Simulation summary

Task: estimate the MACE-MPA-0 (machine-learned potential) result for Sc3AlO6 [R3, #146].
Answer: unit cell volume (hexagonal axes) 331.8 Å³, number of atoms in the cell 30 and volume per atom 11.06 Å³